formula, theory, remark, Cahill-Pohl minimum thermal conductivity at 300 K [W/(m K)], Cahill-Pohl minimum thermal conductivity at high temperature [W/(m K)], longitudinal speed of sound [km/s], transverse speed of sound [km/s]
amorphous Si70Mg30 oxynitride with 31% N, r2SCAN+rVV10, a learned potential made the glass, 1.3, 1.7, 7.46, 4.19
"non-crystalline SiCN (atomic ratio Si:C:N = 63:10:27, mass density 2.537 g cm⁻³)", r2SCAN+rVV10, a learned potential made the glass, 1.3, 1.7, 8.42, 5.03
non-crystalline ZnInWOx (Zn:In:W = 69:24:7), r2SCAN+rVV10, a learned potential made the glass, 0.87, 0.96, 4.77, 2.30